r²SCAN+rVV10 gives C₂₄H₂₀Mn₃N₁₀O₁₀ (P1̄, triclinic) an elastic constant C24 of -0.2 GPa, an elastic constant C25 of -0.7 GPa, an elastic constant C26 of -0.1 GPa, an elastic constant C34 of 9.0 GPa, an elastic constant C35 of 3.7 GPa and an elastic constant C36 of 7.1 GPa.
r²SCAN+rVV10 gives Nd2YIn3O9 (P63cm) a bulk modulus of 156 GPa.
PET-OMat-S (machine-learned potential) predicts that MoNbV₄ (F4̄3m, cubic) (remark: without LO-TO splitting) has a top zone-centre optical mode of 398 cm⁻¹.
r2SCAN predicts that BaPu₂O₆ (P3̄1m, trigonal) has an energy above hull (E_hull) of 145 meV per atom, an energy of cohesion of 5.91 eV/atom, a density of 7.43 g/cm3 and an energy of formation including the spin-orbit interaction of -3.140 eV/atom.
r²SCAN+rVV10 gives Fr₂CuNbS₄ (Fddd, orthorhombic) an electric field gradient V_zz at Fr of -10.3 ×10²¹ V/m², an asymmetry parameter of the electric field gradient at Fr of 0.89, an electric field gradient V_zz at Cu of -1.39 ×10²¹ V/m², an asymmetry parameter of the electric field gradient at Cu of 0.16, a modulus of the copper nuclear quadrupole coupling e²Qq/h of 7.39 MHz and a highest NQR transition frequency for Cu of 3.71 MHz.
r²SCAN+rVV10 gives a neutral vacant Sb site in CuSbAs₂ (I4̄2d, tetragonal) (Sb-rich) (remark: ends as As on Sb's site beside a vacancy of As) a formation energy before geometry optimization of 2.41 eV and a change in net magnetic moment of 0.0 μ_B.
r2SCAN predicts that Sr₂GeAsN (P2₁/m, monoclinic) has an electron effective mass m* of 0.28 m_e.
r2SCAN gives Y₂AgGe₃ (Fmmm, orthorhombic) a reflectance at 450 nm of 51 %, a reflectance at 550 nm of 54 %, a reflectance at 633 nm of 53 % and a reflectance at 650 nm of 52 %.